First-principles data

1. FeIr₄CuGa₂ (space group P4/mmm): DFT-r2SCAN energy above hull 13 meV/atom, cohesive energy 5.62 eV/atom, states at Fermi level 0.39 per eV per atom, unenhanced Sommerfeld coefficient 7.28 mJ/(mol K²), density 15.84 g/cm³, formation energy with spin-orbit coupling -0.262 eV/atom
2. NbFe₄Ru (space group F4̄3m): DFT-r2SCAN energy above hull 70 meV/atom, cohesive energy 5.26 eV/atom, states at Fermi level 0.77 per eV per atom, unenhanced Sommerfeld coefficient 10.86 mJ/(mol K²), density 8.77 g/cm³